Calculated properties

When Ag2CdSiSe2S2 (C2) is calculated with HSE06, the theoretical Eg is 1.70 eV.
We ran HSE06 on Al1 Cl6 Ru1 (R3̄m) (uniaxially strained by +2% along [0001]) (remark: not the ground state) and found that its theoretical Eg is 2.25 eV.